First-principles data

Compound & Space group & Case & Method & Remark & Result \\
\hline
BiGa2Sb(110) slab & No. 122 & - & r2SCAN+rVV10 & - & surface formation energy 0.60 J m-2 \\
AlO3V & No. 11 & - & r2SCAN+U & - & bulk/shear modulus ratio 1.80; longitudinal sound velocity 7.86 km/s; shear wave velocity 4.44 km/s; average elastic wave velocity v_m 4.94 km/s; Debye temperature θ_D 665 K; κ_min 1.9 W/mK \\
CaZrO3 (100)/Bi2GeO5 (110) & - & - & r2SCAN+rVV10 with HSE06 band edges & - & barrier height for holes going from CaZrO3 to Bi2GeO5 -0.71 eV \\
Ba2CuO6Os & No. 139 & - & r2SCAN+U & - & magnitude of the Cu quadrupole coupling constant 100 MHz; highest-frequency Cu NQR line 50.2 MHz \\
R-3m SmSI(0001) on P4/nmm NdOBr(001) & - & - & r2SCAN+rVV10 with HSE06 band edges & 4f levels left out & barrier height for holes going from SmSI to NdOBr 0.936 eV; barrier height for electrons going from NdOBr to SmSI -1.38 eV \\
AgBaSe6Sn2 & No. 15 & - & r2SCAN+rVV10 & - & V_zz at the Sn nucleus 15.5 ×10²¹ V/m²; EFG asymmetry parameter η at the Sn site 0.31 \\
IS8Si2Tb3(110) slab & No. 15 & - & r²SCAN & - & surface formation energy 0.39 J m-2 \\
TiVIr2 & P4/mmm & - & r²SCAN & - & V_zz at the Ti nucleus -0.66 ×10²¹ V/m²; EFG asymmetry parameter η at the Ti site 0.17; magnitude of the Ti quadrupole coupling constant 3.91 MHz; highest-frequency Ti NQR line 0.836 MHz; V_zz at the V nucleus 2.05 ×10²¹ V/m²; EFG asymmetry parameter η at the V site 0.41 \\
Bi2ZnO4 & C2/m & holes & r2SCAN+SOC & - & peak thermoelectric power factor per relaxation time at 300 K 4.6 ×10¹⁰ W/(m K² s); peak thermoelectric power factor per relaxation time at 600 K 20 ×10¹⁰ W/(m K² s); peak thermoelectric power factor per relaxation time at 900 K 37 ×10¹⁰ W/(m K² s) \\
C5Si4Ti & No. 44 & - & DFT-LDA & - & conduction-band effective mass 0.39 mₑ \\
CuLaSi(0001) slab & No. 194 & outermost layer CuSi, subsurface La & r²SCAN & - & vacuum work function 5.05 eV \\
a-Ba0.8Be0.2O/GaN heterojunction & - & - & r2SCAN with hybrid band edges & a learned potential made the glass & barrier height for holes going from GaN to Ba0.8Be0.2O -0.133 eV \\